DFT results

Within DFT-r2SCAN, CsBrCl2 (space group R-3m) is found to have a lowest optical phonon at the zone centre (negative if imaginary) of 59.82 cm⁻¹. MoZn2Al (space group P4/mmm) was studied in PET-OMAD-S (machine-learned potential), where its lowest optical phonon at the zone centre (negative if imaginary) equals 170.6 cm⁻¹. L12 FePd3 was studied in EAM (force field), where its lowest optical phonon at the zone centre (negative if imaginary) equals 134.7 cm⁻¹. Within HSE06+D3, GaBrI2 (space group P-1) (at 4 GPa) is found to have a lowest optical phonon at the zone centre (negative if imaginary) of 36.43 cm⁻¹. TeAsCl (space group P6_3mc) was studied in PET-MAD-S 1.6+D3(BJ) (machine-learned potential), where its lowest optical phonon at the zone centre (negative if imaginary) equals 27.44 cm⁻¹. HfRhPtAu (space group Pmmm) was studied in PET-OMAD-S (machine-learned potential), where its lowest optical phonon at the zone centre (negative if imaginary) equals 102.8 cm⁻¹. CaAgMgSi2 (space group I-4m2) was studied in DFT-HSE06, where its lowest optical phonon at the zone centre (negative if imaginary) equals 114.8 cm⁻¹. Ba2NH (space group P-3m1) was studied in HISS+SOC, where its lowest optical phonon at the zone centre (negative if imaginary) equals 77.31 cm⁻¹. Within DFT-PBEsol, NbNiGe (space group F-43m) is found to have a lowest optical phonon at the zone centre (negative if imaginary) of 212.4 cm⁻¹. Within DFT-r2SCAN, In2BP3 (space group I-4m2) (+3% uniaxial strain along [001]) is found to have a lowest optical phonon at the zone centre (negative if imaginary) of 58.47 cm⁻¹, a mean lattice thermal conductivity at 300 K of 14.68 W/(m K), a lattice thermal conductivity across the c axis at 300 K of 15.57 W/(m K) and a mean lattice thermal conductivity at 300 K with a single isotope of each element of 14.75 W/(m K). CdHg3S2Te2 (space group R3m) was studied in vdW-DF2, where its lowest optical phonon at the zone centre (negative if imaginary) equals 14.38 cm⁻¹. Within DFT-PBEsol, BaLiCu2 (space group R3m) is found to have a lowest optical phonon at the zone centre (negative if imaginary) of 49.41 cm⁻¹, a resistivity from phonons at 300 K (in the basal plane) of 52.12 μΩ cm, a resistivity from phonons at 300 K (along c) of 111.4 μΩ cm, an electron-phonon coupling constant λ of 0.683 and an electrons' mean free path at 300 K of 2.930 nm. AlNbO4 (space group F-43m) (on the lattice of GaNbO4) was studied in BLYP, where its lowest optical phonon at the zone centre (negative if imaginary) equals 146.9 cm⁻¹. Within DFT-PBEsol, ordered Sc0.5Ga0.5N (space group Cm) is found to have a lowest optical phonon at the zone centre (negative if imaginary) of 131.6 cm⁻¹. MgGeP2 (space group P-4m2) was studied in DFT-r2SCAN, where its lowest optical phonon at the zone centre (negative if imaginary) equals 105.6 cm⁻¹. Within DFT-PBEsol, LaNbO4 (space group C2/m) is found to have a lowest optical phonon at the zone centre (negative if imaginary) of -120.1 cm⁻¹, a mean electronic relative permittivity of 4.490 and a long-wavelength refractive index (mean over directions) of 2.119. Experimentally, LaNbO4 (C2/c) has a refractive index of 2.2 (at 589 nm, greatest principal value). TiRuAl2 (space group F-43m) was studied in DFT-PBEsol, where its lowest optical phonon at the zone centre (negative if imaginary) equals 189.1 cm⁻¹, its mean lattice thermal conductivity at 300 K equals 13.26 W/(m K) and its mean lattice thermal conductivity at 300 K with a single isotope of each element equals 13.59 W/(m K). Within DFT-r2SCAN, L12 Ni3Sn (space group Pm-3m) (+3% biaxial strain in the (001) plane, other dimensions held) is found to have a lowest optical phonon at the zone centre (negative if imaginary) of 123.4 cm⁻¹. ordered Mg0.5Zn0.5O (space group R3m) (-3% uniaxial strain along [11-20]) was studied in DFT-PBEsol, where its lowest optical phonon at the zone centre (negative if imaginary) equals 104.5 cm⁻¹, its mean lattice thermal conductivity at 300 K equals 40.72 W/(m K), its lattice thermal conductivity across the c axis at 300 K equals 46.12 W/(m K), its lattice thermal conductivity along the c axis at 300 K equals 29.93 W/(m K) and its mean lattice thermal conductivity at 300 K with a single isotope of each element equals 44.32 W/(m K). Within DFT-r2SCAN, CdHg2ZnS4 (space group Cm) (-1.5% uniaxial strain along [100]) is found to have a lowest optical phonon at the zone centre (negative if imaginary) of 18.85 cm⁻¹. Within DFT-PBEsol, MgSe2 (space group R-3m) is found to have a lowest optical phonon at the zone centre (negative if imaginary) of 85.03 cm⁻¹. HfPd2Sn (space group Fm-3m) (on the lattice of LiPd2Sn) was studied in HISS+SOC, where its lowest optical phonon at the zone centre (negative if imaginary) equals 141.8 cm⁻¹. Within DFT-PBEsol, Ga5PAsSb3 (space group Imm2) is found to have a lowest optical phonon at the zone centre (negative if imaginary) of 44.75 cm⁻¹, a mean lattice thermal conductivity at 300 K of 14.08 W/(m K) and a mean lattice thermal conductivity at 300 K with a single isotope of each element of 14.29 W/(m K). Ta2O5 (space group C2/m) (at 9 GPa) was studied in DFT-PBEsol, where its lowest optical phonon at the zone centre (negative if imaginary) equals -138.4 cm⁻¹, its mean electronic relative permittivity equals 5.415 and its long-wavelength refractive index (mean over directions) equals 2.327. Experimentally, Ta2O5 (phase not stated) at ambient pressure has an electronic permittivity of 4.84 (from refractive index squared) and a refractive index of 2.24 (single crystal, at 514.5 nm).